First-principles data

Compound; Symmetry; Functional; Remark; Result
rhombohedral InF₃; R3̄c, No. 167; optB88-vdW; -; hole effective mass mh* harmonically averaged over directions 2.851 mₑ
monoclinic UCrCsO₆; P2₁/c, No. 14; r2SCAN+U; -; "energy above the convex hull 0.0 meV atom⁻¹; density 5.49 g cm⁻³"
monoclinic PaRbTe₂Cl; P2₁/m, No. 11; r2SCAN+rVV10; -; me* 20.00 mₑ
amorphous ZrO₂ covered by V₃Mo; -; DFT-r2SCAN; a learned potential made the glass; "vacuum work function of the electrode cleaved from the insulator 3.953 eV; unrelaxed interfacial separation energy per unit area 3.745 J/m2"